yttrium manganese telluride (YMnTe3) (space group P2_1/m, #11), temperature: 300 K by r2SCAN+rVV10 -> third- to second-order force ratio F3/F2 in percent at classical thermal displacements 22, 100 × τ_4ph⁻¹/τ_total⁻¹ for heat-carrying modes 6, percentage contribution of tunneling to thermal conductivity 9
vanadium ruthenium silicide (V5Ru6Si) (space group P2/m, #10) by r2SCAN -> plasma frequency ωp 2.02 eV, RMS Fermi velocity 1.80 ×10⁵ m/s, resistivity–mean free path product (ρλ) 24.3 ×10⁻¹⁶ Ω m², minimum plasma energy ħω_p 1.70 eV, highest plasma frequency ωp in any direction 2.26 eV, electrical resistivity times electron mean free path (ρ·λ) for transport along the best axis 21.1 ×10⁻¹⁶ Ω m²
Ba(OH)2·3H2O (space group Pnma) by r2SCAN+rVV10 -> heat capacity per unit mass at constant volume and 298 K 0.743 J/g·K
calcium magnesium silicide (CaMgSi) (space group Pnma, #62), electrons as charge carriers by r2SCAN + spin-orbit coupling (remark: The undoped crystal's own electrons and holes change the coefficient by 10 μV/K or more up to 10¹⁸ per cm³ at 300 K, up to 10²⁰ at 600 K and up to 10²⁰ at 900 K, and the second set's often at heavier doping and lower temperature too. Those values hang on the gap, and on giving electrons and holes the same relaxation time. r2SCAN usually makes a gap too narrow. HSE06 gives these bands a gap of 0.29 eV) -> absolute Seebeck coefficient S(T = 300 K) at doping level N = 1e+18 cm⁻³ -199 uV/K, absolute Seebeck coefficient S(T = 300 K) at doping level N = 1e+19 cm⁻³ -332 uV/K, absolute Seebeck coefficient S(T = 300 K) at doping level N = 1e+20 cm⁻³ -160 uV/K, absolute Seebeck coefficient S(T = 300 K) at doping level N = 1e+21 cm⁻³ -51 uV/K
MnAlSn intermetallic (space group Pnma, #62), +1.6% (001) biaxial strain by PBEsol (remark: without LO-TO splitting) -> highest-frequency Γ mode without LO–TO splitting 378 1/cm
Zn2SiO4 (space group I-42d), at 300 K by r2SCAN -> 50% quantile of the κL-weighted phonon frequency distribution 60 1/cm, 90% quantile of the κL-weighted phonon frequency distribution 143 1/cm
tetragonal PtS by HSE06 + spin-orbit coupling -> S (undoped, 900 K) -365 uV/K
PdTiO4 (space group Cmmm) by r2SCAN -> average Bader volume of Pd 10.6 Å³, average Bader volume of Ti 6.9 Å³, average Bader volume of O 11.4 Å³
NiC2N4H2 (space group Pnnm) by r2SCAN -> width of the fully spin-polarized energy window below the VBM 0.47 eV, onset of opposite-spin states above the bottom of the conduction band 1.75 eV
CsNpSF2 (space group Cmcm, #63) by r2SCAN -> saturation magnetic polarisation Js 0.37 T
Sr2NiPt4Sn3 (space group P-4m2) by r2SCAN -> N(EF) 0.50 per eV per atom
Ba3Bi2PuO9 (space group P-3m1) by r2SCAN -> VB1–VB2 splitting in the spin channel of the VBM 0.67 eV